DFT results

We ran r2SCAN on ScNi2 (Fd-3m) and found that its vibrational entropy (50 K) is 5.4 J/(mol K), its vibrational entropy (100 K) is 24.6 J/(mol K), its vibrational entropy (200 K) is 62.1 J/(mol K), its vibrational entropy (298 K) is 88.8 J/(mol K), its vibrational entropy (600 K) is 138.9 J/(mol K) and its vibrational entropy (1000 K) is 176.7 J/(mol K).

We ran r2SCAN on monoclinic MgAg4Sn (C2/m, monoclinic) and found that its energy above hull is 29 meV/atom, its cohesive energy is 2.80 eV/atom, its states at Fermi level is 0.25 per eV per atom, its unenhanced Sommerfeld coefficient is 3.48 mJ/(mol K²), its density is 8.58 g/cm³ and its formation energy with spin-orbit coupling is -0.058 eV/atom.

When cubic Ti7Rh (Im-3m, cubic) is calculated with r2SCAN, harmonic, the ratio of the lowest phonon gap's upper edge to its lower (1 if there is no gap) by r2SCAN is 1, the zero-point energy by r2SCAN is 30.2 meV per atom and the vibrational entropy at 298 K by r2SCAN is 271.2 J/(mol K).

We ran r2SCAN+rVV10 on amorphous Hf50La39Si11 oxynitride with 26% N (remark: a learned potential made the glass) and found that its vibrational entropy at 300 K is 2.68 k_B per atom and its zero-point energy is 64.6 meV/atom.